We ran DFT-PBE on Ce1 In1 Pt1 (space group Pnma, No. 62) and found that its unit-cell volume is 278.4 Å³ and its number of formula units Z is 4.
When YCoF6 (space group R-3) is calculated with DFT (r2SCAN), the cell volume (hexagonal axes) is 343.8 Å³ and the number of atoms in the cell is 24.
When Co9 Ga8 Sb2 (space group P-1, No. 2) is calculated with DFT (r2SCAN), the unit cell volume (Z = 1) is 245.1 Å³ and the volume per atom is 12.90 Å³.
We ran DFT (r2SCAN) on Ti2Si (space group P-62m) and found that its unit-cell volume is 140.9 Å³, its number of atoms in the cell is 9 and its volume per atom is 15.66 Å³.
When Ga1 In1 Se3 (space group R3m, No. 160) is calculated with rev-vdW-DF2, the unit cell volume (hexagonal axes) is 389.3 Å³, the number of atoms in the cell is 15 and the volume per atom is 25.96 Å³.
We ran DFT (r2SCAN) on Pd2AlGe2 (space group P-3m1) and found that its volume of the unit cell is 84.25 Å³ and its number of formula units Z is 1.
When tetragonal PbTiO3 (space group P4mm) is calculated with DFT-PBE, the unit cell volume (5 atoms) is 70.26 Å³.
We ran DFT (r2SCAN) on Rh3 Sb1 Zn2 (space group P-3m1, No. 164) and found that its unit cell volume (Z = 1) is 87.06 Å³.